Calculated properties

According to r2SCAN+SOC, Cs2TiF6 (space group P-3m1, no. 164) has a theoretical smallest direct gap of 5.528 eV.
According to r2SCAN+U, Na2PbUCl8 (space group P2/m, no. 10) has an electrons per atom (filled shells, Cl 3p) of 5.5 and a band centre from the valence band top (filled shells, Cl 3p) of -2.31 eV.
At the r²SCAN level, substitutional Ti on the Ta site (Ti_{Ta}) (6-fold site) in Ta3ZnC2 (space group P63/mmc, no. 194) (on 1 of 24 sublattice sites) shows a density of states within about 0.4 eV of the Fermi level of 0.366 states/eV per atom.
At the r2SCAN+rVV10 level, Sr3AsN (space group P21/m, no. 11) shows an electron mass (at 10° from c) of 0.25 m_e, an electron mass (at 10° from the normal to the bc plane) of 0.26 m_e and an electron mass (along b) of 0.32 m_e.
At the r2SCAN+rVV10 level, amorphous In0.39Zn0.32Sn0.29O1.485 (remark: a learned potential made the glass) shows a density of 6.46 g/cm³.
At the HSE level, the S-Li pair (S_{O}–Li_{i}) in wurtzite ZnO (space group P63mc, no. 186) shows a binding energy (positive if they attract) (Fermi level at mid-gap) of 0.14 eV, a binding energy (positive if they attract) (Fermi level at the conduction band's bottom) of 0.14 eV and a binding energy (positive if they attract) (between neutral defects) of 0.14 eV.
According to HSE, Au9CuAg2 (space group Cmmm) (at 4 GPa) has a density of states within about 0.4 eV of the Fermi level of 0.223 states/eV per atom.
According to GGA-PBEsol, Ta3Ni2 (space group I4/mmm) has a bulk modulus of 222 GPa.
According to HSE, Ti3Te2Se (space group R32, no. 155) has a lowest optical phonon at the zone centre (negative if imaginary) of 122.8 cm⁻¹.
According to HSE06 + SOC, LiAlB14 (space group Imma) has a undoped conductivity over relaxation time (900 K) of 5.1e-05 ×10¹⁸ per Ω m s.
According to SevenNet-0 (machine-learned potential), Fe3Pt2PdNi2 (space group Pmmm, no. 47) (remark: doubtful: it relaxed to a cell whose proportions differ from the given one's by over 8%) has a bulk modulus of 115 GPa.
At the BEEF-vdW level, the (001) surface of Mo2BC (space group Cmcm) (9.1 Å film) shows a density of states within about 0.2 eV of the Fermi level of 0.534 states/eV per atom.